Computed values

## CdSbP (I2$_1$2$_1$2$_1$)
r2SCAN meta-GGA results
volume of the unit cell (Z = 4): 319.7 Å³

## CuH (P63mc)
PBE0 results
unit-cell volume: 32.44 Å³
number of atoms in the cell: 4